Calculated properties

compound, symmetry, method, states at the Fermi level [per eV per atom]
Sc2FeCu, Fm-3m, r²SCAN, 0.93
AgPd5Se8, F-43m, r²SCAN, 0.45
Ti4WIr3, P4/mmm, r²SCAN, 0.79
Ti8Co3Al4, P-4m2, r²SCAN, 0.60
CaLaSi3, Cmcm, r²SCAN, 0.43
Ca2MnAlSe5, Cmc21, r²SCAN, 0.19
Ba3Rh4In2, C2/m, r²SCAN, 0.54
LaCu2In4, Pnma, r²SCAN, 0.31
AgGaAl2, R-3m, r²SCAN, 0.30
TiNb3V, P2_1/m, r²SCAN, 1.10
Ca2Au8Sn, C2/m, r²SCAN, 0.32
Fe2Zn11, I-43m, r²SCAN, 0.33
LiMg2Tl, Fm-3m, r²SCAN, 0.23
Pt4AlSi3, Pm, r²SCAN, 0.20
Sc2RuGa3, P6_3/mmc, r²SCAN, 0.59
Ca2AlRhO6, P2_1/c, r²SCAN, 0.33